First-principles data

Compound & Space group & Method & Remark & Result \\
\hline
orthorhombic ScYLa$_{2}$ & Pmmm, No. 47 & DFT (r2SCAN) & - & volume of the conventional unit cell 131.7 Å³; number of formula units Z 1 \\
TaNbN2 & P-6m2 & DFT (r2SCAN) & - & volume of the conventional unit cell 43.27 Å³; number of formula units Z 1 \\
tetragonal Mo$_{3}$W$_{2}$Nb$_{4}$ & I4/mmm, No. 139 & DFT (r2SCAN) & - & volume of the conventional unit cell (Z = 2) 299.2 Å³; volume per atom 16.62 Å³ \\
monoclinic Hg$_{3}$Cd$_{3}$Se$_{2}$Te$_{4}$ & Cm, No. 8 & Stillinger-Weber (force field) & - & volume of the conventional unit cell 760.8 Å³; number of atoms in the cell 24 \\
monoclinic ZrSe$_{3}$ (zirconium triselenide) & P2$_{1}$/m, No. 11 & rVV10 & - & volume of the conventional unit cell 198.3 Å³; number of atoms in the cell 8 \\
orthorhombic Pt$_{3}$Rh$_{2}$La & Cmmm, No. 65 & hybrid DFT (HSE06) & - & volume of the conventional unit cell 215.1 Å³; number of formula units Z 2 \\
tetragonal Ba-122 & - & DFT-PBEsol & - & volume of the conventional unit cell (Z = 2) 190.5 Å³ \\
rhombohedral In$_{6}$Mg$_{7}$ & R-3m, No. 166 & DFT (r2SCAN) & - & volume of the conventional unit cell (hexagonal axes, Z = 3) 929.8 Å³ \\
PbSb2O6-type manganese antimonate & - & r²SCAN+U+rVV10 & - & volume of the conventional unit cell (Z = 1) 108.5 Å³; volume per atom 12.06 Å³ \\
orthorhombic Al$_{6}$CuPtNi$_{2}$Co$_{2}$ & Pmm2, No. 25 & DFT-PBEsol & - & volume of the conventional unit cell 146.9 Å³; number of atoms in the cell 12 \\
tetragonal Al$_{4}$Cu$_{2}$Ir$_{2}$Ru & I-4m2, No. 119 & DFT-PBEsol & - & volume of the conventional unit cell 281.2 Å³; number of atoms in the cell 18 \\
trigonal ordered Hf$_{0.5}$Ti$_{0.5}$O$_{2}$ & P321, No. 150 & SevenNet-l3i5 (machine-learned potential) & - & volume of the conventional unit cell 315.1 Å³; number of atoms in the cell 12 \\
monoclinic Sn$_{4}$InAgAu$_{2}$ & P2/m, No. 10 & DFT (r2SCAN) & - & volume of the conventional unit cell 195.7 Å³; number of atoms in the cell 8 \\
cubic SnCo$_{2}$Ag & F-43m, No. 216 & DFT-PBEsol & - & volume of the conventional unit cell 231.5 Å³; number of formula units Z 4 \\
rhombohedral Ti$_{3}$HfBa$_{4}$O$_{12}$ & R3m, No. 160 & r²SCANh & - & volume of the conventional unit cell (hexagonal axes) 789.0 Å³; number of formula units Z 3; volume per atom 13.15 Å³ \\
cubic Ag$_{8}$BC$_{3}$ & Pm-3m, No. 221 & DFT (r2SCAN) & - & volume of the conventional unit cell (Z = 1) 175.2 Å³; volume per atom 14.60 Å³ \\
tetragonal Ga$_{2}$InY$_{2}$Sb$_{5}$ & I4mm, No. 107 & DFT-PBEsol & - & volume of the conventional unit cell (20 atoms) 534.3 Å³; volume per atom 26.72 Å³ \\
tetragonal AlZn$_{2}$AgS$_{4}$ & I-4, No. 82 & DFT (r2SCAN) & - & volume of the conventional unit cell 325.9 Å³; number of formula units Z 2; volume per atom 20.37 Å³ \\
tetragonal TiZnNd$_{2}$O$_{6}$ & P4/mmm, No. 123 & rigid-ion Morse (force field) & - & volume of the conventional unit cell (10 atoms) 123.2 Å³ \\
tetragonal Pt$_{8}$B$_{3}$C & P4/mmm, No. 123 & hybrid DFT (HSE06) & - & volume of the conventional unit cell (12 atoms) 153.3 Å³; volume per atom 12.78 Å³ \\
NaLiZn3Te4 & P-43m & WC & - & volume of the conventional unit cell (9 atoms) 244.0 Å³ \\
monoclinic CoCu$_{2}$SiS$_{4}$ & Pc, No. 7 & HSE12s & not the ground state & volume of the conventional unit cell 295.7 Å³; number of atoms in the cell 16 \\
rhombohedral SnGe$_{3}$SeTe$_{3}$ & R3m, No. 160 & DFT (LDA) & - & volume of the conventional unit cell (hexagonal axes) 620.3 Å³; number of formula units Z 3; volume per atom 25.84 Å³ \\
Ti2NbCo & P4/mmm & DFT (r2SCAN) & - & volume of the conventional unit cell (4 atoms) 61.96 Å³; volume per atom 15.49 Å³ \\